* Ca3 Zn1 [Cmcm]: r²SCAN conventional cell volume (16 atoms) 549.8 Å³
* ScAlSb2S6 [R3m]: PET-OMAD-S+D3(BJ) (machine-learned potential) conventional cell volume (hexagonal axes) 609.6 Å³, number of formula units Z 3
* WP4 [C2/c]: r²SCAN conventional cell volume 325.6 Å³, number of formula units Z 4
* As4 Ga1 In3 [R3m]: MACE-MPA-0 (machine-learned potential) conventional cell volume (hexagonal axes) 679.6 Å³, number of formula units Z 3, volume per atom 28.32 Å³
* Co9 Ta2 Ti1 [P-3m1]: r²SCAN conventional cell volume (12 atoms) 141.0 Å³, volume per atom 11.75 Å³
* CeHg3Se2F6 [P321]: r2SCAN+D4 conventional cell volume (12 atoms) 213.0 Å³
* K4Na2AsP [P-6m2]: HSE06 conventional cell volume 252.6 Å³, number of formula units Z 1, volume per atom 31.57 Å³
* Ac1 C4 Nb4 [I4/m]: r²SCAN conventional cell volume 265.1 Å³, number of formula units Z 2
* YIrSi [P213]: GGA-PBE conventional cell volume 243.0 Å³, number of atoms in the cell 12, volume per atom 20.25 Å³
* F7 Fr3 Rh1 [P4/mbm]: r²SCAN conventional cell volume (Z = 2) 474.1 Å³
* Cl1 F6 Rb1 [R-3m]: GGA-PBEsol conventional cell volume (hexagonal axes) 388.6 Å³, number of atoms in the cell 24
* Li2IrH [Immm]: r²SCAN conventional cell volume (Z = 2) 81.92 Å³, volume per atom 10.24 Å³
* Ag1 Au4 Sn1 [F-43m]: PET-OMat-S (machine-learned potential) conventional cell volume (24 atoms) 487.9 Å³
* Ta2Mn [I4/mmm]: rMS-RPBEl conventional cell volume 92.51 Å³, number of formula units Z 2
* Ba3 F48 Hg1 P8 [Amm2]: r²SCAN conventional cell volume (Z = 2) 1817 Å³
* Co1 Rh4 Ti5 [P4/mmm]: PET-OMat-S (machine-learned potential) conventional cell volume (Z = 1) 146.2 Å³
* As2 C1 Ca5 [Pbam]: r2SCAN+rVV10 conventional cell volume (48 atoms) 1208 Å³, volume per atom 25.17 Å³
* YNb2O6 [C2/m]: GGA-PBEsol conventional cell volume 241.4 Å³, number of formula units Z 2
* PbGe9 [Imm2]: GGA-PBEsol conventional cell volume 501.2 Å³, number of atoms in the cell 20
* Ni4 Si1 [Cmmm]: SOGGA conventional cell volume 112.8 Å³, number of formula units Z 2
* Al1 Ba3 In3 Pt3 Zn2 [Cm]: HSE06 conventional cell volume (Z = 2) 647.1 Å³
* Cu5 Fe1 O8 [P-1]: r2SCAN+U conventional cell volume 154.1 Å³, number of atoms in the cell 14
* L10 NbIr: HSE06 conventional cell volume (2 atoms) 31.25 Å³
* O1 Sb2 Sr4 [I4mm]: r²SCAN conventional cell volume (14 atoms) 429.7 Å³